Calculated properties

With HSE06, we obtain for Rb4SrO4 (Cccm) a unit cell volume of 856.1 Å³ and a number of atoms in the cell of 36.

With SCAN, we obtain for tetragonal tungsten monoboride a unit cell volume (16 atoms) of 163.5 Å³ and a volume per atom of 10.22 Å³.

Calculations on Os2Ru3Ba6CsO18 (P-3m1) with PBEsol yield a unit cell volume (30 atoms) of 459.9 Å³.

With rVV10, we obtain for V2SSeTe2 (P3m1) a unit cell volume of 138.7 Å³ and a number of formula units Z of 1.

With BLYP, we obtain for GeSi2O6 (C222) a unit cell volume (18 atoms) of 273.2 Å³ and a volume per atom of 15.18 Å³.

With r2SCAN+U, we obtain for CrSrF4 (I4/mcm) a unit cell volume of 352.1 Å³ and a number of atoms in the cell of 24.

With PBEsol, we obtain for HfZrTi6O16 (Pmmm) a unit cell volume of 262.3 Å³ and a number of atoms in the cell of 24.

Calculations on elpasolite LuLiCs2Cl6 with r2SCAN yield a unit cell volume of 1130 Å³ and a number of formula units Z of 4.

With r2SCAN, we obtain for Ti2Th2La3N8 (I4mm) a unit cell volume of 463.2 Å³ and a number of atoms in the cell of 30.

With r2SCAN+U, we obtain for NaCo2(SeO4)2(OH)·H2O (Cm) a unit cell volume of 389.2 Å³, a number of formula units Z of 2 and a volume per atom of 10.81 Å³.

With MACE-MPA-0 (machine-learned potential), we obtain for AuAlSSe (Pmn21) a unit cell volume of 170.4 Å³ and a number of atoms in the cell of 8.

Calculations on C10H10Cl2ZnN6O2 (P-1) with HSE06+D3 yield a unit cell volume (31 atoms) of 320.4 Å³.

Calculations on Pd3Mn2Li (P4/nmm) with r2SCAN yield a unit cell volume of 345.4 Å³ and a number of formula units Z of 4.

Calculations on Ni3Pd (Cmmm) with PET-OMat-S (machine-learned potential) yield a unit cell volume of 96.40 Å³, a number of atoms in the cell of 8 and a volume per atom of 12.05 Å³.

Calculations on ZrTi5C2N2 (C2) with r2SCAN yield a unit cell volume of 243.2 Å³, a number of formula units Z of 2 and a volume per atom of 12.16 Å³.

With r2SCAN, we obtain for La2Zr2O7 (lanthanum zirconate) (C2/m) a unit cell volume (22 atoms) of 401.1 Å³ and a volume per atom of 18.23 Å³.

With PBE, we obtain for Tl3Ag5Te4 (R3m) a unit cell volume (hexagonal axes, Z = 3) of 1040 Å³ and a volume per atom of 28.89 Å³.

With r2SCAN, we obtain for KZnB3O6 (P-1) a unit cell volume of 270.2 Å³ and a number of formula units Z of 2.

Calculations on HfO2 (Pmn21) with AM05 yield a unit cell volume of 65.44 Å³ and a number of formula units Z of 2.

Calculations on In2B2N3As (P3m1) with r2SCAN+rVV10 yield a unit cell volume of 124.5 Å³ and a number of atoms in the cell of 8.

Calculations on CuW5 (P4/mmm) with PBEsol yield a unit cell volume of 90.13 Å³ and a number of formula units Z of 1.

Calculations on 1T-WTe2 (P-3m1) with r2SCAN+rVV10 yield a unit cell volume of 77.97 Å³ and a number of formula units Z of 1.

With MACE-MPA-0 (machine-learned potential), we obtain for sinoite (disilicon dinitride oxide) a unit cell volume (20 atoms) of 243.9 Å³.

With LDA, we obtain for SnIn2MgAs4 (I-42m) a unit cell volume (16 atoms) of 434.5 Å³.

Calculations on AgPd3ZrHf (Imm2) with HSEsol yield a unit cell volume of 405.9 Å³ and a number of atoms in the cell of 24.

Calculations on KAsF6 (potassium hexafluoroarsenate) (C2/m) with SevenNet-0 (machine-learned potential) yield a unit cell volume (16 atoms) of 264.1 Å³.

With PBE, we obtain for LaB6 (lanthanum hexaboride) (Pm-3m) a unit cell volume (Z = 1) of 71.61 Å³.

With r2SCAN+U, we obtain for TiCu2O4 (I4_1/amd) a unit cell volume of 313.3 Å³ and a number of atoms in the cell of 28.

With r2SCAN+U, we obtain for CoGaO3 (R-3) a unit cell volume (hexagonal axes, Z = 6) of 272.7 Å³ and a volume per atom of 9.090 Å³.

With PET-OMat-S (machine-learned potential), we obtain for In2Al3As3Sb2 (R3m) a unit cell volume (hexagonal axes, 30 atoms) of 850.7 Å³.

Calculations on MoTa2Si2 (P4/mbm) with PBEsol yield a unit cell volume (Z = 2) of 150.1 Å³.

With HSE06, we obtain for ScVO8Te2 (P2_1/c) a unit cell volume of 765.1 Å³ and a number of atoms in the cell of 48.